r2SCAN+rVV10 predicts that Pnma Ni3B(001) on P21/m V2O5(001) has a shortest film–substrate distance of 1.80 angstrom and an interface dipole Δ of -2.12 eV.
rev-vdW-DF2 gives C6H5NO3 (P21/m) (at 2 GPa) a theoretical E_g^dir of 2.751 eV.
r2SCAN predicts that ordered Hf₀.₅Ti₀.₅Si (P2₁/m, no. 11) has an optical reflectivity R at 450 nm of 45 %, an optical reflectivity R at 550 nm of 47 %, an optical reflectivity R at 633 nm of 50 % and an optical reflectivity R at 650 nm of 51 %.
r2SCAN+rVV10 predicts that Th₄GeTeSe₂ (P4/mmm, no. 123) has a formation energy per atom of -1.39 eV/atom.